DFT results

When S on N's site in wurtzite AlN in P63mc is calculated with hybrid DFT (HSE06), the defect magnetic moment μ in the q = +1 state is 0 μB and the defect magnetic moment μ in the q = 0 state is 1 μB.
When the Sn(100)/CaMoO$_4$(112) (scheelite structure) interface is calculated with r²SCAN+rVV10 (remark: this method failed a lab check: a work of adhesion's change between two substrates), the work of separation is 0.38 J/m², the work of adhesion (lesser of the work of separation and twice the metal surface energy) is 0.38 J/m² and the contact angle θ is 111 °.
We ran r²SCAN with HSE06 band edges on a lithium-site vacancy (VLi) in Li$_5$TlO$_4$ in P4$_2$/nmc (4d site at (0.25, 0.25, 0.15)) (remark: further charges may be stable) and found that its luminescence band width at 300 K for capture of an electron by the defect with charge 0 is 0.68 eV.
When mobile holes (h⁺) in CuCoZrS$_4$ in Imma is calculated with r²SCAN + SOC (remark: The undoped crystal's own electrons and holes change the coefficient by 10 μV/K or more up to 10¹⁸ per cm³ at 300 K, up to 10²⁰ at 600 K and up to 10²⁰ at 900 K, and the second set's often at heavier doping and lower temperature too. Those values, of which some even have their sign reversed, hang on the gap, and on giving electrons and holes the same relaxation time. r2SCAN usually makes a gap too narrow), the absolute Seebeck coefficient S(T = 900 K) at doping level N = 1e+18 cm⁻³ is -34 uV/K, the absolute Seebeck coefficient S(T = 900 K) at doping level N = 1e+19 cm⁻³ is -15 uV/K, the absolute Seebeck coefficient S(T = 900 K) at doping level N = 1e+20 cm⁻³ is 140 uV/K and the absolute Seebeck coefficient S(T = 900 K) at doping level N = 1e+21 cm⁻³ is 154 uV/K.
When CuAgGa$_2$S$_2$Se$_2$ in P1 (lattice fixed to that of CuAgIn$_2$S$_2$Se$_2$) is calculated with PBEsol0, the calculated min. direct gap is 1.778 eV.
We ran HSE06 + SOC on BiTe$_2$ in C2/m and found that its maximum hole effective mass over all directions is 0.85 m_0, its hole density-of-states effective mass is 0.34 m_0 and its valence-band effective DOS at 300 K is 5e+18 per cm³.
We ran DFT (r2SCAN) on Pb3TiO5 in P21 and found that its effective mass of electrons is 1.10 m_0.
We ran DFT (LDA) on CsRb$_2$Br$_3$ in P$\bar{3}$m1 and found that its K$_0$ is 19 GPa.
We ran DFT (r2SCAN) on Mg2ZnIn in Pmmm and found that its formation enthalpy is -0.1 eV/atom.
When a (11$\bar{2}$0)-oriented CaBiCoSc$_2$I$_4$ surface in R3m (spin-restricted) is calculated with r²SCAN+rVV10, the surface energy γ is 0.6 J/m².
We ran DFT (r2SCAN) on Ni₈LaSrB₂ in P6/mmm, hexagonal and found that its K$_0$ is 149 GPa.
We ran r²SCAN with the coupling to phonons on TmZr2Sn in Cmcm and found that its Sommerfeld constant γ from r2SCAN is 3.46 mJ/(mol K²).
We ran r²SCAN+rVV10 on Ge2Te3 in P-31m and found that its formation enthalpy is 0.0 eV/atom.
We ran Boltzmann equation in PET-MAD, on a structure that the potential relaxed and DFT didn't on NaIrSe$_2$ in R$\bar{3}$m (temperature: 300) and found that its average κ$_L$ at 300 K (MLIP, BTE) is 5.03 W m⁻¹ K⁻¹, its κ$_L$ along the highest-κ$_L$ direction (BTE, MLIP, 300 K) is 6.78 W m⁻¹ K⁻¹, its smallest principal value of the MLIP-based BTE lattice thermal conductivity tensor at 300 K is 1.51 W m⁻¹ K⁻¹, its κ$_L$ anisotropy (max/min) at 300 K from the phonon BTE with an ML potential is 4.50, its direction-averaged LTC in the isotopically pure limit at 300 K (MLP-based phonon BTE) is 5.07 W m⁻¹ K⁻¹ and its mean ratio of phonon linewidth to phonon frequency at 300 K from the Boltzmann equation with MLIP force constants is 2.02 %.
We ran r²SCAN + SOC on C$_{11}$H$_{18}$N$_4$S$_3$ in P2$_1$ and found that its SOC-corrected r2SCAN band gap is 2.65 eV.
When SrCa$_7$Mn$_5$Ti$_3$O$_{24}$ in Cm is calculated with r²SCAN+U, the electric field gradient V$_{zz}$ at Sr is -4.20 ×10²¹ V/m², the asymmetry parameter of the electric field gradient at Sr is 0.92, the magnitude of C$_Q$(Sr) is 31.0 MHz and the highest Sr NQR frequency is 4.80 MHz.
We ran hybrid DFT (HSE06) on a neutral silicon antisite on the carbon site (SiC) (next to 3 Mo and 3 Ti) in Ti$_2$MoC$_2$Si in P6$_3$mc (pure-element reservoirs, 48-atom supercell) (remark: doubtful: it includes the strain energy of another functional's geometry) and found that its formation energy is 2.9 eV.
When WCl$_4$ in C2/m is calculated with revPBE, the total magnetic moment per atom is 0.0 μB per atom.
We ran r²SCAN+rVV10 shifted to the HSE06 gap on CsPdPS$_4$ in I4/mcm and found that its index of refraction at 589 nm for light polarized perpendicular to the c-axis is 1.95 and its RI at 589 nm (along c) is 2.46.
When Pd$_6$BiTe$_2$ in I4mm is calculated with hybrid DFT (HSE06), the density of states N(E) averaged over approximately E$_F$ ± 0.2 eV is 0.339 states/eV per atom.
We ran r²SCAN+rVV10 on a (201)-oriented Hg$_2$Si$_3$S$_8$ surface in P$\bar{4}$ (remark: perhaps lowered by a distortion) and found that its surface energy γ is 0.5 J/m².
When a (010)-oriented CuMn$_3$(PO$_4$)$_4$ surface in Pm (outermost layer 2 O, subsurface Mn$_2$P$_2$O$_4$) is calculated with DFT (r2SCAN), the WF is 7.4 eV.
We ran r²SCAN+U shifted to the HSE06 gap on RbUBr$_4$ in C2/c and found that its direct-transition absorption onset at α = 10 × 10⁴ cm⁻¹ is 0.60 eV.
When FeAl$_2$O$_4$ in Imma is calculated with r²SCAN+U shifted to the HSE06 gap, the refractive index n along [100] at λ = 589 nm is 1.85, the refractive index along the b axis at 589 nm is 1.85 and the RI at 589 nm (along c) is 1.84. Experimentally, FeAl2O4 (spinel, Fd-3m) has a refractive index of 1.83 (at 589 nm).
When GeF$_4$ in I$\bar{4}$3m (under 2 GPa) is calculated with PBEsol+D3(BJ) (remark: without LO-TO splitting), the highest Γ-point phonon frequency is 720 cm^-1.
We ran PBE0 on LiFePO4 in Pnma and found that its formation enthalpy is -2.3 eV/atom. As measured, it has a formation enthalpy of -1616 kJ/mol (triphylite, 298 K).
We ran r²SCAN+rVV10 on RuMo$_2$Te$_4$ in P1 and found that its Ru 4d orbital occupancy per atom is 7.3, its occupied Ru 4d band center relative to the valence band maximum is -3.18 eV, its Mo 4d orbital occupancy per atom is 5.3, its occupied Mo 4d band center relative to the valence band maximum is -2.70 eV, its Te 5s orbital occupancy per atom is 1.8 and its occupied Te 5s band center relative to the valence band maximum is -11.58 eV.
When Ti$_4$MoRh$_3$ in I4/mmm is calculated with DFT (r2SCAN), the formation enthalpy is -0.7 eV/atom.
When LaIr$_2$GaSi in P4/nmm is calculated with DFT (r2SCAN), the Ga 4s orbital occupancy per atom is 1.1, the barycentre of the filled part of the Ga 4s band referenced to the Fermi energy is -6.95 eV, the Ga 4p orbital occupancy per atom is 2.0, the barycentre of the filled part of the Ga 4p band referenced to the Fermi energy is -3.80 eV, the Si 3p orbital occupancy per atom is 2.8 and the barycentre of the filled part of the Si 3p band referenced to the Fermi energy is -4.33 eV.
When MgHf$_4$N$_5$ in I4/m is calculated with DFT (r2SCAN), the mean net atomic charge of Mg from Bader analysis is 1.72 e, the mean net atomic charge of Hf from Bader analysis is 2.11 e and the mean net atomic charge of N from Bader analysis is -2.03 e.
When the interface between amorphous LuScO$_3$ and GaN is calculated with dielectric-dependent PBE0 (remark: a learned potential made the glass), the calculated insulator bandgap E$_g$ is 5.808 eV.
When NaMgLaAg in F$\bar{4}$3m is calculated with DFT (r2SCAN), the formation enthalpy is 0.0 eV/atom.